DFT results

1. Cl8Cu2MoTl in P-1: r2SCAN+U+rVV10 hole effective mass at 6° from the c axis 2.9 m₀, m* of holes at 4° from the a-axis 13 m₀
2. Au2Sr2Zn in C2/m: r²SCAN calculated band-gap energy 0.00 eV
3. Y3PdZn3 in Imm2: r²SCAN spontaneous magnetization 0.037 T, spin polarization at the Fermi level 8 %
4. Mn3NiSc2 in P6_3/mmc: r²SCAN spontaneous magnetization 0.33 T, spin polarization at the Fermi level 39 %
5. K4O4Sn in P-1, Sn on the K site, 2i site, fractional coordinates 0.22, 0.46, 0.12, growth regime where this defect forms most readily: r2SCAN with HSE06 band edges (remark: further charges may be stable) energy of formation for net charge +3 with the electron chemical potential at the VBM -4.51 eV, energy of formation for net charge +2 with the electron chemical potential at the VBM -3.03 eV, energy of formation for net charge +1 with the electron chemical potential at the VBM -1.76 eV
6. Pd2SnRuTe6 in P2/m: r2SCAN+rVV10 magnetic moment 0.00 Bohr magnetons per atom
7. Mn2AsPO7 in Cm: r2SCAN with spin–orbit coupling MAE density 0.12 MJ/m³, MAE 0.050 meV per magnetic atom
8. Si5V6 in Ibam: r²SCAN nearest-neighbour bond length d(V–Si) 2.35 Å, shortest Si–Si bond length 2.40 Å, shortest V–V bond length 2.40 Å
9. CoCu2 in P-3m1: PBEsol unit cell dimension a 2.478 Å, c-axis lattice parameter 6.208 Å, volumetric mass density 9.359 g/cc, average nearest-neighbor distance 2.478 Å, shortest Cu–neighbor distance in the first coordination shell 2.478 Å, distance from Cu to its farthest first-shell neighbor 2.534 Å
10. CoPd2 in I4/mmm: r²SCAN reflectivity at 450 nm 62 %, reflectivity at 550 nm 67 %, reflectivity at 633 nm 68 %, reflectivity at 650 nm 69 %
11. C2H2F3KO4S in P2_1/c, (1 0 1) slab, F (out of KHSF) termination above C (out of COF), a half-occupied layer of F, OF (out of COF), H, C, 2 O, O, KHSF, KHS (out of KHSF) and O, from the bulk band edges: HSE06 surface electron affinity (EA) 0.63 eV
12. FO3SeY in P2_1/m, (0 1 0) slab, 10.5 Å thick layer: PBEsol surface energy 0.45 J m-2
13. Au4Sc5Ti in P4/mmm: r²SCAN Sc 3d PDOS at EF (states/eV/Sc atom) 0.75, Ti 3d PDOS at EF (states/eV/Ti atom) 0.71, Au 5d PDOS at EF (states/eV/Au atom) 0.10
14. AlIr2LaNb in I-4m2: r²SCAN Fermi-level density of states 1.23 per eV per atom
15. AsRuTa in F-43m, As-site Se: HSE06 (+/0) thermodynamic transition level above the valence band edge 1.33 eV, (+/0) thermodynamic transition level below the conduction band edge 0.00 eV
16. SZn in P3m1, biaxial ε∥ = -2.4%, (11-20) plane: LDA calculated band-gap energy 1.94 eV; vs experimental value: unstrained SZn (zincblende, F-43m): band gap = 3.54 eV (300 K, direct)